Calculated properties

Within PET-MAD-S 1.6 (machine-learned potential), the (10-11) PtAg2 surface (space group P-3m1) (4.6 Å thick film) is found to have a surface energy γ of 1.43 J/m2.
Within r2SCAN, the neutral point defect V_O in Sr6CaZr(BO3)6 (space group R-3) (Wyckoff position 18f (0.04, 0.87, 0.15), in the O-rich limit) is found to have an energy of formation with atoms fixed at their unrelaxed positions of 6.63 eV and a net magnetic moment change Δμ of 0.0 μB.